DFT results

CsPmCdTe3 (Cmcm, #63) was studied in r²SCAN+rVV10, where its formation enthalpy equals -1.32 eV atom⁻¹.
Within r2SCAN, MgBeSn2P4 (I-4, #82) is found to have a formation enthalpy of -0.33 eV atom⁻¹.
LaPd2Au (R-3m, #166) was studied in WC (remark: doubtful: it includes the strain energy of another functional's geometry), where its formation enthalpy equals -0.66 eV atom⁻¹.
Zr2MnCoIr2Al2 (P-4m2, #115) was studied in r2SCAN, where its formation enthalpy equals -0.77 eV atom⁻¹.
Within PET-OMat-S (machine-learned potential), Mn4OsGa (C2/m) is found to have a formation enthalpy of -0.01 eV atom⁻¹.
Sn4Cd2Te3S3 (Amm2, #38) was studied in PBEsol, where its formation enthalpy equals -0.32 eV atom⁻¹.
Within r2SCAN, SrYCl5 (C2/c, #15) is found to have a formation enthalpy of -2.70 eV atom⁻¹.
Within LDA, CuHg2GaTe3S (Cm, #8) is found to have a formation enthalpy of -0.24 eV atom⁻¹.
Within r²SCAN+rVV10, BaSr2SnS4 (Imma, #74) is found to have a formation enthalpy of -1.92 eV atom⁻¹.
Within r2SCAN, Pd5GaSe (P4/mmm) is found to have a formation enthalpy of -0.39 eV atom⁻¹.
Sc3Ti4 (P6_3/m, #176) was studied in r2SCAN, where its formation enthalpy equals 0.08 eV atom⁻¹.
Within r2SCAN, Y3NiIn5 (P-62m, #189) is found to have a formation enthalpy of -0.60 eV atom⁻¹.